DFT results

TiHf2N (Immm, no. 71) was studied in PBEsol with spin–orbit coupling, where its electron phonon coupling lambda equals 0.34, its three lowest branches share of lambda equals 33 %, its superconducting temperature equals 0.00 K, its superconducting temperature anisotropic equals 0.00 K, its Sommerfeld coefficient with phonon enhancement equals 6.9 mJ/(K² mol of formula units) and its states of both spins at Fermi level equals 0.55 per eV per atom.